We ran HSE06+D3 on InSbSeS2 (R3m, #160) (remark: with a line 68% as strong at 112 cm⁻¹) and found that its frequency of the strongest Raman line in HSE06 is 297 cm⁻¹.